V<sub>2</sub>PBr (#38) was studied in PET-OMat-S (machine-learned potential) (remark: doubtful), where its cell volume V (8 atoms) equals 141.2 Å³.

Pd<sub>7</sub>Cu (#139) was studied in GFN1-xTB (tight binding), where its conventional cell volume equals 247.3 Å³ and its number of atoms in the cell equals 16.

Within GGA-PBEsol, Hf<sub>5</sub>As<sub>5</sub>O<sub>2</sub> (#12) is found to have a volume of the conventional unit cell of 401.3 Å³ and a number of formula units Z of 2.

Sn6SiO8 (F-43m) was studied in MACE-MPA-0 (machine-learned potential), where its unit-cell volume (Z = 4) equals 1141 Å³.